Calculated properties

| compound | symmetry | system | theory | result |
|---|---|---|---|---|
| NbCoSi | Pnma | - | r²SCAN | shear modulus 141 GPa; Young's modulus E 352 GPa |
| rock-salt strontium selenide | Fm-3m | [110] axis strained uniaxially by -2.4% | revPBE | harmonic average of the effective mass of holes over crystal directions 0.447 mₑ; elastic strain energy 3.542 meV per atom; stress along the uniaxial loading direction (positive for tension) -1.434 GPa |
| MnFe2NbO6 | P1 | - | r²SCAN | net magnetic moment μ 0.40 μ_B/atom |
| tetragonal KBiTi2O6 | P4mm | - | r²SCAN | E_form -2.62 eV/atom |
| iron(II) bromide | Pnma | element: Fe | r2SCAN+U+V | average U value from linear response theory with r²SCAN 4.75 eV; r2SCAN linear-response inter-site V averaged over the ligands 0.00 eV |
| CaMg2Al20 | P4/nmm | - | r²SCAN | mass density 2.62 g cm⁻³; ΔE vs. competing phases 29 meV per atom; cohesive energy of the solid 3.38 eV/atom; density of states at the Fermi energy 0.37 per eV per atom |
| LiEuAs | P-62m | - | PBE | maximum on-site magnetic moment 6.78 μ_B; spontaneous magnetization 1.21 T; magnitude of the spin polarization at the Fermi level 100 %; energy gain of the FM state over the most stable alternative spin configuration 18 meV per magnetic atom |
| NaVF6 | Fm-3m | - | r2SCAN+U | cell volume per atom 16.6 Å3/atom |
| LuTiH4 | P4/mmm | - | PET-OMAD-S (machine-learned potential) | bulk modulus K 104 GPa |
| K3Ba | Fm-3m | - | PET-OMAD-S (machine-learned potential) | E_form 0.09 eV/atom |
| NiAs-type scandium monotelluride | - | - | r2SCAN, for the best-conducting or the mean polarisation | ħω_p of the lowest plasmon (most conductive polarisation or polarisation average) 1.99 eV |
| MgZnAl4O8 | F-43m | - | PBEsol | static ε_r 8.5 |